Calculated properties

Compound & Symmetry & Functional & Result \\
\hline
Co3PtN & Pm-3m & HSE06 & cell volume 55.94 Å³; number of formula units Z 1 \\
Al2GaP3 & #44 & GFN1-xTB (tight binding) & cell volume V 260.9 Å³; number of formula units Z 2; volume per atom 21.74 Å³ \\